| formula | method | remark | result |
|---|---|---|---|
| Ta$_{0.6}$Hf$_{0.4}$O$_{2.3}$/GaN gate stack | r²SCAN with hybrid band edges | a learned potential made the glass | valence band offset (VBO, barrier for holes) 0.919 eV |
| ScB$_{12}$ (111) [Fm-3m] contact on Bi$_{2}$Se$_{3}$ (0001) [R-3m] | r²SCAN+rVV10 with HSE06 band edges | this method failed a lab check: a barrier's change between two metals on one substrate | hole barrier height 0.83 eV |
| B$_{0.7}$Al$_{0.3}$O$_{1.5}$/GaN gate stack | r²SCAN with hybrid band edges | a learned potential made the glass | valence band offset (VBO, barrier for holes) 1.855 eV |
| GeSiO$_{4}$/GaN gate stack | r²SCAN with hybrid band edges | a learned potential made the glass | valence band offset (VBO, barrier for holes) 2.987 eV |